Calculated properties

compound  space group  system  theory  remark  result
Ba2LaSbO6  R-3  N on O's site  r²SCAN with HSE06 band edges  -  triple donor level (+3/+2) below Ec 5.31 eV; transition level (+2/0) above Ev 1.59 eV; transition level (+2/0) below Ec 4.26 eV; acceptor level (0/−1) above Ev 2.30 eV; acceptor level (0/−1) below Ec 3.56 eV
A-type yttrium(III) oxide  P-3m1, trigonal  oxygen self-interstitial (O_i)  r²SCAN with HSE06 band edges  -  transition level (+2/0) below Ec 5.73 eV; transition level (0/−2) above Ev 2.59 eV; transition level (0/−2) below Ec 3.16 eV
Ba2ZnGe2O7  P-421m  N on O's site, site 2c at 0 0.5 0.84  DFT-HSE06  -  triple donor level (+3/+2) below Ec 4.98 eV; acceptor level (0/−1) above Ev 2.13 eV; acceptor level (0/−1) below Ec 2.91 eV
scheelite-type strontium molybdate(VI)  I4_1/a, tetragonal  strontium monovacancy (VSr)  r²SCAN with HSE06 band edges  further charges may be stable  donor level (+1/0) below Ec 4.25 eV; double acceptor level (−1/−2) above Ev 1.48 eV; double acceptor level (−1/−2) below Ec 3.77 eV
coesite (SiO2)  C2/c  C on O's site, site 8f at 0.23 0.35 0.67  r²SCAN with HSE06 band edges  further charges may be stable  double donor level (+2/+1) below Ec 7.05 eV; donor level (+1/0) above Ev 2.30 eV; donor level (+1/0) below Ec 5.41 eV; transition level (0/−2) above Ev 5.04 eV; transition level (0/−2) below Ec 2.66 eV
walstromite (BaCa2Si3O9)  -  cobalt atom occupying a calcium lattice site (CoCa), Wyckoff position 2i (0.27, 0.22, 0.49)  r²SCAN with HSE06 band edges  -  double donor level (+2/+1) below Ec 6.39 eV; donor level (+1/0) above Ev 1.70 eV; donor level (+1/0) below Ec 4.81 eV; acceptor level (0/−1) above Ev 4.92 eV; acceptor level (0/−1) below Ec 1.59 eV
ZnWN2  P6_3/mmc, hexagonal  tungsten-on-zinc antisite (WZn)  r²SCAN with HSE06 band edges  further charges may be stable  double donor level (+2/+1) below Ec 0.94 eV
Ca(OH)Cl  P63mc  N on O's site  r²SCAN with HSE06 band edges  -  triple donor level (+3/+2) below Ec 6.53 eV; double donor level (+2/+1) above Ev 1.14 eV; double donor level (+2/+1) below Ec 5.75 eV; donor level (+1/0) above Ev 1.97 eV; donor level (+1/0) below Ec 4.92 eV
Li4UO5  I4/m, tetragonal  oxygen self-interstitial (O_i)  r²SCAN with HSE06 band edges  -  double donor level (+2/+1) below Ec 3.98 eV; donor level (+1/0) above Ev 0.76 eV; donor level (+1/0) below Ec 3.27 eV; transition level (0/−2) above Ev 3.04 eV; transition level (0/−2) below Ec 0.99 eV